{"compound": "NbPt9In2", "space_group": "P4/mmm, no. 123", "method": "DFT (r2SCAN)", "abs(CQ) for In [MHz]": 25.2, "position of the highest-frequency peak in the indium NQR spectrum [MHz]": 4.20}
{"compound": "Hf2TiNi2", "space_group": "P4/mbm, no. 127", "method": "DFT (r2SCAN)", "abs(CQ) for Ti [MHz]": 16.6, "position of the highest-frequency peak in the titanium NQR spectrum [MHz]": 3.55, "nickel electric field gradient (Vzz) [×10²¹ V/m²]": 6.26, "Ni quadrupolar asymmetry parameter ηQ": 0.12, "abs(CQ) for Ni [MHz]": 24.5, "position of the highest-frequency peak in the nickel NQR spectrum [MHz]": 12.3}
{"compound": "Sr2DyCu2GaO7", "space_group": "Ima2, no. 46", "method": "r2SCAN+U", "abs(CQ) for Cu [MHz]": 50.9, "position of the highest-frequency peak in the copper NQR spectrum [MHz]": 25.5, "gallium electric field gradient (Vzz) [×10²¹ V/m²]": -9.31, "Ga quadrupolar asymmetry parameter ηQ": 0.20, "abs(CQ) for Ga [MHz]": 38.5, "position of the highest-frequency peak in the gallium NQR spectrum [MHz]": 19.4}
{"compound": "Rb4MnBr6", "space_group": "R-3c, no. 167", "method": "r2SCAN+U+rVV10", "abs(CQ) for Br [MHz]": 84.7, "position of the highest-frequency peak in the bromine NQR spectrum [MHz]": 42.7}